Calculations on Ta (Im-3m) with LDA yield a conventional cell volume of 34.62 Å³ and a number of atoms in the cell of 2.
With SevenNet-l3i5 (machine-learned potential), we obtain for Nb6Mo5Mn (Immm) a cell volume V (24 atoms) of 400.4 Å³.
With r²SCAN, we obtain for Rb2SiBr4 (P21/m) a conventional cell volume (14 atoms) of 508.6 Å³.
Calculations on Sn3Si5 (P-43m) with PET-OMat-S (machine-learned potential) yield a volume of the conventional unit cell of 206.4 Å³ and a number of formula units Z of 1.